{"compound": "Cs3RbRhO4", "space_group": "Cm", "system": "+5.4% shear strain between [010] and [100]", "method": "mBEEF", "net magnetic moment [μB/atom]": 0.33}
{"compound": "NaMg₅CdInO₈", "space_group": "Immm", "method": "r²SCAN", "net magnetic moment [μB/atom]": 0.00}
{"compound": "LaY₃O₆", "space_group": "Ia3̄", "method": "HSE", "net magnetic moment [μB/atom]": 0.00}
{"compound": "BaMg₂F₆", "space_group": "P4/mmm", "method": "r²SCAN", "net magnetic moment [μB/atom]": 0.00}
{"compound": "Mg₇Zr", "space_group": "Fm3̄m", "method": "r²SCAN", "net magnetic moment [μB/atom]": 0.15}
{"compound": "anti-ThCr2Si2-type Gd₂BiO₂", "system": "sheared by +4.5% between the [100] and [001] axes", "method": "PBEsol+U", "net magnetic moment [μB/atom]": 2.80}
{"compound": "Mo₂MnS₂Se₄", "space_group": "P3m1", "method": "rVV10+SOC", "remark": "not the ground state; doubtful: the run may have ended in a false, metastable or unconverged electronic or spin state", "net magnetic moment [μB/atom]": 0.20}
{"compound": "Hg₇Zn₈SnS₁₆", "space_group": "P1", "method": "r2SCANh", "net magnetic moment [μB/atom]": 0.00}
{"compound": "ZnIn₂₂SnO₃₂", "space_group": "P4̄2m", "method": "GGA-PBEsol", "net magnetic moment [μB/atom]": 0.00}
{"compound": "Eu3Al2Ge4", "space_group": "C2/m", "method": "r²SCAN", "net magnetic moment [μB/atom]": 2.33}
{"compound": "Mg₄Pd₇Sb₄", "space_group": "P4̄3m", "method": "r²SCAN", "net magnetic moment [μB/atom]": 0.00}
{"compound": "V₃ON", "space_group": "R3̄", "method": "r²SCAN", "net magnetic moment [μB/atom]": 0.01}
{"compound": "Co₂ClF₃", "space_group": "P1̄", "method": "r2SCAN+U+rVV10", "net magnetic moment [μB/atom]": 0.25}
{"compound": "NiPS₃", "space_group": "C2/m", "method": "B3LYP", "remark": "it relaxed far from the starting structure; in its own antiferromagnetic order", "net magnetic moment [μB/atom]": 0.00}
{"compound": "BaMnTaO5", "space_group": "Pnma", "method": "r2SCAN+U", "net magnetic moment [μB/atom]": 0.00}
{"compound": "K₂TcBr₅Cl", "space_group": "I4mm", "method": "r2SCAN+rVV10", "net magnetic moment [μB/atom]": 0.00}